At the r²SCAN level, the scandium gallium aluminum nitride ScGaAl2N4 (Pm, no. 6) shows a shortest distance from Ga to its first shell of neighbours of 1.943 Å and a longest distance from Ga to its first shell of neighbours of 1.998 Å.